Computed values

We ran DFT-PBE on a δ′-dititanium nitride(110) slab (7.3 Å film) and found that its work function is 3.3 eV.
We ran DFT-r2SCAN on the (010) surface of B33 ZrNi [Cmcm] (no spin) and found that its work function is 3.6 eV.
When a tetragonal Ce₂AsN₂(103) slab [I4/mmm, no. 139] is calculated with DFT-r2SCAN, the work function is 3.0 eV.
We ran DFT-PBE on a hexagonal YLa(101̄2) slab [P6₃/mmc, no. 194] and found that its work function is 3.0 eV.
We ran DFT (LDA) on a 2D form of CrPI (remark: doubtful) and found that its work function is 4.3 eV.
We ran DFT-HSE06 on a 2D form of chromium diselenide (CrSe₂) (remark: doubtful: this k-mesh is coarse for a metal) and found that its work function is 6.5 eV.
We ran DFT-PBEsol on the (001) surface of CrNb2CN2 [Immm] (4.6 Å film) and found that its work function is 3.8 eV.
When a tetragonal Cu₂NiCo(100) slab [I4̄m2, no. 119] (5.3 Å film) is calculated with DFT-PBEsol, the work function is 4.8 eV.
We ran DFT-PBE on a trigonal WNb₂CN₂(112̄0) slab [P3m1, no. 156] (8.8 Å film) and found that its work function is 4.2 eV.
When a tetragonal FeNi₃(100) slab [I4/mmm, no. 139] (7.0 Å film) is calculated with DFT-r2SCAN, the work function is 4.7 eV.
We ran DFT-r2SCAN on the (211) surface of Zr2Co [I4/mcm] and found that its work function is 3.9 eV.
When the (10-10) surface of BaIn2As2 [P63/mmc] is calculated with r2SCAN+rVV10, the work function is 3.2 eV.
When the (010) surface of WMoO5 [Amm2] (7.5 Å film) is calculated with DFT-PBEsol, the work function is 4.2 eV.
When a tetragonal Hf₄N₃(100) slab [I4/mmm, no. 139] (9.0 Å film) is calculated with DFT-PBEsol, the work function is 2.9 eV.
We ran DFT-r2SCAN on an orthorhombic ordered Zr₀.₂Ti₀.₈N(001) slab [Immm, no. 71] (15.3 Å film) and found that its work function is 2.9 eV.
When an orthorhombic NiYLaI(100) slab [Pnma, no. 62] (no spin) is calculated with r2SCAN+rVV10, the work function is 3.8 eV.